[r2SCAN meta-GGA] LiPd2H4 in Fd-3m: formation energy per atom = -0.19 eV per atom
[r2SCAN meta-GGA] ErHg in Pm-3m: formation energy per atom = -0.58 eV per atom
[r2SCAN meta-GGA] Pt3V2S8 in Pbam: formation energy per atom = -0.72 eV per atom
[optPBE-vdW] Ga3In2P4Sb in Cm: formation energy per atom = -0.26 eV per atom